Calculated properties

With DFT (r2SCAN), we obtain for LiB₃N [P3̄m1, no. 164] a volume of the unit cell of 78.80 Å³ and a number of formula units Z of 2.
With hybrid DFT (HSE06), we obtain for RhAg7 [Fm-3m] a cell volume (32 atoms) of 545.4 Å³ and a volume per atom of 17.04 Å³.